First-principles data

| crystal | method | remark | result |
|---|---|---|---|
| SnS with a SnSe content of 50% and sodium doping of 10^19.6 cm⁻³, for a growth temperature of 550 °C and an anion share of 0.9 | VASP (PBEsol with hybrid band edges) | - | log10 of the p-type carrier density in 1/cm³ 19.63; decimal logarithm of the compensation charge density in cm⁻³ 14.69; decimal logarithm of the solubility in atoms per cubic centimetre 20.21; supersaturation in energy terms -0.232 eV |
| GaAs doped to 10^19.91 cm⁻³ with zinc, grown at 900 °C in 10^−3 bar of hydrogen with the anion chemical potential a fraction 0.45 of the way from the anion-poor to the anion-rich limit, and subsequently annealed at 350 °C | VASP (PBEsol) | - | log10 of the p-type carrier density in 1/cm³ 19.91; acceptor ionisation energy 0.0212 eV; decimal logarithm of the compensation charge density in cm⁻³ 14.54; supersaturation in energy terms -0.450 eV |
| SnSe (dopant: Na, doping density: 10^18.2/cm³, growth: 400 °C at anion share 1) | VASP (PBEsol with hybrid band edges) | - | log10 of the p-type carrier density in 1/cm³ 18.65; decimal logarithm of the compensation charge density in cm⁻³ 12.66; decimal logarithm of the solubility in atoms per cubic centimetre 19.78; supersaturation in energy terms -0.374 eV |
| WS2, doped with 10^20.6 cm⁻³ Ta, grown at 1100 °C with anion share 0.7 | VASP (PBEsol with hybrid band edges) | - | log10 of the p-type carrier density in 1/cm³ 20.60; supersaturation in energy terms 0.0213 eV |
| GaP incorporating 45% InP and 10^18.85 magnesium atoms per cm³, grown at 1000 °C with anion share 0.5 under a hydrogen pressure of 10^−1 bar and subsequently heat-treated at 475 °C | VASP (PBEsol) | - | log10 of the p-type carrier density in 1/cm³ 18.85; decimal logarithm of the solubility in atoms per cubic centimetre 19.46; supersaturation in energy terms -0.216 eV |
| 4H polytype of SiC containing 10^20.5 Al dopant atoms/cm³ after 2200 °C growth in a 10^−1 bar hydrogen ambient with anion share 1 followed by annealing at 1200 °C | Our DFT code (r²SCAN) | hydrogen from H2 or its compound with the anion, whichever gives it the lower chemical potential | log10 of the p-type carrier density in 1/cm³ 20.50; acceptor ionisation energy 0.160 eV; supersaturation in energy terms -0.153 eV |
| SnS doped to 10^18.32 cm⁻³ with lithium, grown at 350 °C in 10^−2 bar of hydrogen with the anion chemical potential a fraction 1 of the way from the anion-poor to the anion-rich limit, and subsequently annealed at 250 °C | HSE (33% exact exchange) defect energies in mass action | hydrogen from H2 or its compound with the anion, whichever gives it the lower chemical potential | log10 of the p-type carrier density in 1/cm³ 18.54; decimal logarithm of the solubility in atoms per cubic centimetre 19.50; supersaturation in energy terms -0.277 eV |
| gallium-doped silicon with a dopant concentration of 10^19.75 cm⁻³, grown at 1200 °C under a hydrogen partial pressure of 10^−1 bar and subsequently annealed at 300 °C | HSE (25% exact exchange in Si, 33% in Ge) defect energies with mass action | - | log10 of the p-type carrier density in 1/cm³ 19.75; supersaturation in energy terms -0.175 eV |
| CdTe, doped with 10^20.7 cm⁻³ Li, grown at 1000 °C with anion share 0 | Our DFT code (r²SCAN) | - | log10 of the p-type carrier density in 1/cm³ 18.31; decimal logarithm of the compensation charge density in cm⁻³ 20.14; decimal logarithm of the solubility in atoms per cubic centimetre 21.39; supersaturation in energy terms -0.111 eV |
| CuGaSe₂ doped to 10^17 cm⁻³ with magnesium and prepared at a growth temperature of 950 °C, a copper share of 0.45 and an anion share of 1 | HSE (33% exact exchange) defect energies with mass action | - | log10 of the p-type carrier density in 1/cm³ 19.83; decimal logarithm of the solubility in atoms per cubic centimetre 21.00; supersaturation in energy terms -1.01 eV |
| GaP, doped with 10^17.2 cm⁻³ Be, grown at 800 °C with anion share 0.2 | VASP (PBEsol with hybrid band edges) | - | log10 of the p-type carrier density in 1/cm³ 17.17; acceptor ionisation energy 0.0392 eV; decimal logarithm of the compensation charge density in cm⁻³ 12.04; supersaturation in energy terms -0.784 eV |
| (Li, Ag)-codoped CuBr (10^19.4 and 10^18.4 cm⁻³, respectively) grown at 200 °C with anion share 1 under a hydrogen partial pressure of 10^−3 bar and post-annealed at 200 °C | VASP (PBEsol with hybrid band edges) | hydrogen from H2 or its compound with the anion, whichever gives it the lower chemical potential | log10 of the p-type carrier density in 1/cm³ 15.55; decimal logarithm of the compensation charge density in cm⁻³ 19.29; supersaturation in energy terms -0.241 eV |